Calculated properties

a learned potential, harmonic, at constant volume, without any electrons' part, on a structure that the potential relaxed and DFT didn't predicts that Sc2GeTe4 [R-3m] has a harmonic phonon heat capacity at 298 K calculated with a machine-learned potential of 168.7 J/(mol K). a learned potential, harmonic, at constant volume, on a structure that the potential relaxed and DFT didn't gives PbReO3F3 [R3, #146] a harmonic phonon heat capacity at 298 K calculated with a machine-learned potential of 157.6 J/(mol K). PET-MAD, harmonic, at constant volume, on a structure that the potential relaxed and DFT didn't predicts that NbCuAu3As3 [Cm, #8] has a harmonic phonon heat capacity at 298 K calculated with a machine-learned potential of 192.0 J/(mol K). a learned potential, harmonic, at constant volume, without any electrons' part, on a structure that the potential relaxed and DFT didn't gives CuMnInSe3 [P-4] a harmonic phonon heat capacity at 298 K calculated with a machine-learned potential of 142.2 J/(mol K).